Calculated properties

tetragonal CCuIrY$_2$ (P4/mmm, No. 123) by r2SCAN -> mean Bader charge (Y) 1.74 e, mean Bader charge (Ir) -0.91 e, mean Bader charge (Cu) -1.11 e, mean Bader charge (C) -1.45 e
orthorhombic Al$_5$Ca$_3$ (Cmcm, No. 63) by r2SCAN -> mean Bader charge (Ca) 1.32 e, mean Bader charge (Al) -0.79 e
triclinic RbS$_2$Sb (P$\bar{1}$, No. 2) by r2SCAN+rVV10 -> mean Bader charge (Rb) 0.82 e, mean Bader charge (Sb) 1.17 e, mean Bader charge (S) -0.99 e
monoclinic Pd$_3$Zn$_2$Zr$_2$ (C2/m, No. 12) by r2SCAN -> mean Bader charge (Zr) 1.68 e, mean Bader charge (Pd) -1.07 e, mean Bader charge (Zn) -0.08 e
triclinic K$_2$CuCr$_2$O$_8$·2H$_2$O (P$\bar{1}$, No. 2) by r2SCAN+U -> mean Bader charge (K) 0.88 e, mean Bader charge (Cu) 1.35 e, mean Bader charge (Cr) 2.19 e, mean Bader charge (O) -1.01 e, mean Bader charge (H) 0.64 e
Sc4AgAu2Zn (R-3m) by r2SCAN -> mean Bader charge (Sc) 1.59 e, mean Bader charge (Ag) -1.21 e, mean Bader charge (Au) -2.08 e, mean Bader charge (Zn) -1.00 e
tetragonal LaRh$_4$Sc$_5$ (P4/mmm, No. 123) by r2SCAN -> mean Bader charge (La) -0.25 e, mean Bader charge (Sc) 1.45 e, mean Bader charge (Rh) -1.75 e
C8H18MnN16O6 (P-1) by r2SCAN+rVV10 -> mean Bader charge (Mn) 1.59 e, mean Bader charge (C) 0.51 e, mean Bader charge (O) -1.28 e, mean Bader charge (N) -0.46 e, mean Bader charge (H) 0.51 e
triclinic Ga$_{16}$S$_{31}$Sr$_8$ (P1, No. 1) by r2SCAN -> mean Bader charge (Sr) 1.59 e, mean Bader charge (Ga) 1.26 e, mean Bader charge (S) -1.06 e
orthorhombic AlCuSTe (I2$_1$2$_1$2$_1$, No. 24) by r2SCAN -> mean Bader charge (Cu) 0.39 e, mean Bader charge (Al) 2.18 e, mean Bader charge (Te) -1.14 e, mean Bader charge (S) -1.43 e
rhombohedral NiRhSr$_2$ (R3m, No. 160) by r2SCAN+rVV10 -> mean Bader charge (Sr) 0.96 e, mean Bader charge (Ni) -0.64 e, mean Bader charge (Rh) -1.28 e
Pd2ZnAl (P4/mmm) by r2SCAN -> mean Bader charge (Pd) -1.18 e, mean Bader charge (Zn) 0.44 e, mean Bader charge (Al) 1.92 e